We ran optB86b-vdW on monoclinic NOF (P2$_{1}$/m) and found that its total magnetic moment is 0.00 μB/formula unit.
We ran GGA-PBEsol on Ni8FeCo (Cmmm) (remark: another spin order may be lower) and found that its total magnetic moment is 9.06 μB/formula unit.
We ran r²SCAN on hexagonal MnCoGe (P$\bar{6}$2m) and found that its total magnetic moment is 4.69 μB/formula unit.
When triclinic SbONCl$_{8}$ (P1) is calculated with r2SCAN+D4, the total magnetic moment is 0.00 μB/formula unit.